| crystal | symmetry | functional | result |
|---|---|---|---|
| Mg₂CdAs₂ | P3m1, trigonal | r2SCAN meta-GGA | effective mass of holes in the a–b plane 1.3 m_e; hole mass parallel to the c-axis 0.18 m_e |
| LaAu₃F₁₂ | R-3c, rhombohedral | r2SCAN meta-GGA | effective mass of holes in the a–b plane 18 m_e; hole mass parallel to the c-axis 9.9 m_e |
| C8H14O4 | P21/c | r²SCAN+rVV10 | hole effective mass mh* at 27° to the [101] axis 18 m_e; hole effective mass along b 35 m_e |
| C₈H₂₀N₆O₄S₂ | P-1, triclinic | r²SCAN+rVV10 | mh* along [1−10] 3.7 m_e; hole effective mass mh* at 12° to the [110] axis 34 m_e |